lanthanum oxytelluride (I4/mmm) was studied in PBE0, where its volume of the unit cell equals 223.0 Å³, its number of atoms in the cell equals 10 and its volume per atom equals 22.30 Å³.

Within SCAN+rVV10, Mg2Ta2O7 (C2/m) is found to have a volume of the unit cell (Z = 2) of 292.3 Å³.

Within PET-OMat-S (machine-learned potential), Sc2InP (C2/m) is found to have a volume of the unit cell (Z = 2) of 176.7 Å³.

Within PBEsol, SrSnO2 (R3m) is found to have a volume of the unit cell (hexagonal axes, 12 atoms) of 221.6 Å³.

Within PBE+D3(BJ), Li2AgHF2 (P-3m1) is found to have a volume of the unit cell of 60.40 Å³, a number of formula units Z of 1 and a volume per atom of 10.07 Å³.

CaYIr4Ge4 (P4/mmm) was studied in r2SCAN, where its volume of the unit cell (Z = 1) equals 177.2 Å³ and its volume per atom equals 17.72 Å³.

FrCu3S2 (P-3m1) was studied in BLYP+D4+SOC, where its volume of the unit cell (6 atoms) equals 166.9 Å³.

Within HSE06, sodium iridate (C2/m) is found to have a volume of the unit cell (Z = 4) of 270.0 Å³.